Simulation summary

We ran r²SCAN+U+rVV10 on K₄W₂OCl₁₀ (I4/mmm) and found that its band gap pressure coefficient is -44.3 meV/GPa, its theoretical derivative of the band gap with respect to ln V is 0.87 eV, its theoretical volume deformation potential of the minimum direct band gap is 0.87 eV, its relative change in magnetic moment per unit volumetric strain, (dM/M)/(dV/V) is 0.10 and its B is 19.7 GPa.
When Cd₂AsCl₂ (P2₁/c) is calculated with r²SCAN+rVV10, the band gap pressure coefficient is 18.4 meV/GPa, the theoretical derivative of the band gap with respect to ln V is -0.72 eV and the B is 39.1 GPa.
When CuAlCr₄Se₈ (F4̄3m) is calculated with DFT (r2SCAN), the band gap pressure coefficient is -33.6 meV/GPa, the theoretical derivative of the band gap with respect to ln V is 2.69 eV, the theoretical volume deformation potential of the minimum direct band gap is 2.83 eV, the relative change in magnetic moment per unit volumetric strain, (dM/M)/(dV/V) is 0.50 and the B is 80.1 GPa.
We ran r²SCAN+U on K3NaFe2O8 (P-3m1) and found that its band gap pressure coefficient is 9.4 meV/GPa, its theoretical derivative of the band gap with respect to ln V is -0.33 eV, its theoretical volume deformation potential of the minimum direct band gap is -0.36 eV, its relative change in magnetic moment per unit volumetric strain, (dM/M)/(dV/V) is 0.07 and its B is 35.0 GPa.
When SrNbF6 (R-3m) is calculated with DFT (r2SCAN), the band gap pressure coefficient is 3.1 meV/GPa, the theoretical derivative of the band gap with respect to ln V is -0.16 eV, the theoretical volume deformation potential of the minimum direct band gap is -0.56 eV, the relative change in magnetic moment per unit volumetric strain, (dM/M)/(dV/V) is 0.03 and the B is 50.4 GPa.
We ran r²SCAN+rVV10 on ZrSnSe₂S₂ (Pmn2₁) and found that its band gap pressure coefficient is -130 meV/GPa, its theoretical derivative of the band gap with respect to ln V is 3.28 eV, its theoretical volume deformation potential of the minimum direct band gap is 3.49 eV and its B is 25.2 GPa.
When Ba3AgBiO6 (R-3c) is calculated with DFT (r2SCAN), the band gap pressure coefficient is 22.4 meV/GPa, the theoretical derivative of the band gap with respect to ln V is -1.94 eV, the theoretical volume deformation potential of the minimum direct band gap is -2.44 eV and the B is 86.7 GPa.
We ran DFT (r2SCAN) on Li₅NbO₅ (C2/m) and found that its band gap pressure coefficient is 11.3 meV/GPa, its theoretical derivative of the band gap with respect to ln V is -1.19 eV, its theoretical volume deformation potential of the minimum direct band gap is 0.51 eV and its B is 105 GPa.
When P₂Te₂O₉ (Cc) is calculated with DFT (r2SCAN), the band gap pressure coefficient is 82.3 meV/GPa, the theoretical derivative of the band gap with respect to ln V is -4.65 eV, the theoretical volume deformation potential of the minimum direct band gap is -4.40 eV and the B is 56.5 GPa.
We ran r²SCAN+U on CaMn₂Si₄O₁₂ (P1) and found that its band gap pressure coefficient is -4.2 meV/GPa, its theoretical derivative of the band gap with respect to ln V is 0.45 eV, its theoretical volume deformation potential of the minimum direct band gap is 0.06 eV, its relative change in magnetic moment per unit volumetric strain, (dM/M)/(dV/V) is 0.17 and its B is 107 GPa.
When CsReBr₄ (Pbca) is calculated with r²SCAN+rVV10, the band gap pressure coefficient is -71.2 meV/GPa, the theoretical derivative of the band gap with respect to ln V is 0.82 eV, the theoretical volume deformation potential of the minimum direct band gap is 0.71 eV, the relative change in magnetic moment per unit volumetric strain, (dM/M)/(dV/V) is 0.17 and the B is 11.5 GPa.
When Cs₃NiF₇ (P4/mbm) is calculated with r²SCAN+U, the band gap pressure coefficient is -35.2 meV/GPa, the theoretical derivative of the band gap with respect to ln V is 0.94 eV, the theoretical volume deformation potential of the minimum direct band gap is 0.95 eV and the B is 26.6 GPa.